DFT results

crystal  symmetry  method  remark  magnetic moment [μB per formula unit]
Sc4N2S3  C2/m  r²SCAN+rVV10  -  0.00
Fe2Ca3O5Cl2  I4/mmm  hybrid DFT (HSE06)  other calculations of this phase find no net moment  10.00
Fe4Co3Ni  I4/mmm  N12  another spin order may be lower  16.04
Mn2O4H  C2/m  r²SCAN+U  -  4.00
VCs4Cl6  R-3c  r²SCAN+rVV10  the magnetic order is undecided  0.00
SnCoAu2  P4/mmm  HSEsol  doubtful: the run may have ended in a false, metastable or unconverged electronic or spin state; another spin order may be lower  2.27
CdCo4  I4/m  DFT (r2SCAN)  -  7.63
Al2SrS4  I-4  DFT (PBE)  -  0.00
MoTi3  Fm-3m  r²SCAN+SOC  doubtful  2.57
rock-salt VO  Fm-3m  r²SCAN+D3  in its own antiferromagnetic order  0.00
SnSc2Sb  R-3m  DFT (r2SCAN)  -  0.00
double perovskite In2MnNiO6  -  hybrid DFT (HSE06)  -  5.0